Simulation summary

r2SCAN gives Zr2NiAu [Amm2] an elastic stiffness constant C<sub>44</sub> of 4.9 GPa, an elastic stiffness constant C<sub>55</sub> of 76.0 GPa and an elastic stiffness constant C<sub>66</sub> of 66.4 GPa.
r2SCAN predicts that V<sub>2</sub>NbB<sub>4</sub> [No. 71] has an elastic stiffness constant C<sub>11</sub> of 629 GPa, an elastic stiffness constant C<sub>12</sub> of 153 GPa, an elastic stiffness constant C<sub>13</sub> of 112 GPa, an elastic stiffness constant C<sub>22</sub> of 511 GPa, an elastic stiffness constant C<sub>23</sub> of 163 GPa and an elastic stiffness constant C<sub>33</sub> of 625 GPa.
r2SCAN+rVV10 predicts that Ca<sub>4</sub>PBr<sub>5</sub> [No. 12] has an elastic stiffness constant C<sub>46</sub> of -2.0 GPa.
r2SCAN+rVV10 predicts that C<sub>10</sub>H<sub>13</sub>BiCl<sub>2</sub>O<sub>2</sub> [No. 2] has an elastic stiffness constant C<sub>44</sub> of 7.7 GPa, an elastic stiffness constant C<sub>55</sub> of 4.9 GPa, an elastic stiffness constant C<sub>66</sub> of 6.9 GPa, an elastic stiffness constant C<sub>14</sub> of 0.4 GPa, an elastic stiffness constant C<sub>15</sub> of 0.5 GPa and an elastic stiffness constant C<sub>16</sub> of -0.3 GPa.
r2SCAN predicts that YBaLiS<sub>3</sub> [No. 63] has an elastic stiffness constant C<sub>11</sub> of 112 GPa, an elastic stiffness constant C<sub>12</sub> of 32.2 GPa, an elastic stiffness constant C<sub>13</sub> of 26.9 GPa, an elastic stiffness constant C<sub>22</sub> of 77.7 GPa, an elastic stiffness constant C<sub>23</sub> of 29.3 GPa and an elastic stiffness constant C<sub>33</sub> of 111 GPa.
r2SCAN+rVV10 predicts that AuSr<sub>2</sub>P<sub>2</sub> [No. 12] has an elastic stiffness constant C<sub>46</sub> of -3.1 GPa.
r2SCAN+rVV10 predicts that PtMnTe<sub>4</sub> [No. 12] has an elastic stiffness constant C<sub>44</sub> of 41.8 GPa, an elastic stiffness constant C<sub>55</sub> of 27.9 GPa, an elastic stiffness constant C<sub>66</sub> of 14.8 GPa, an elastic stiffness constant C<sub>15</sub> of -23.3 GPa, an elastic stiffness constant C<sub>25</sub> of 3.7 GPa and an elastic stiffness constant C<sub>35</sub> of -15.1 GPa.
r2SCAN+rVV10 predicts that Zn<sub>3</sub>TeSe<sub>2</sub> [No. 9] has an elastic stiffness constant C<sub>11</sub> of 107 GPa, an elastic stiffness constant C<sub>12</sub> of 43.2 GPa, an elastic stiffness constant C<sub>13</sub> of 35.7 GPa, an elastic stiffness constant C<sub>22</sub> of 106 GPa, an elastic stiffness constant C<sub>23</sub> of 36.0 GPa and an elastic stiffness constant C<sub>33</sub> of 113 GPa.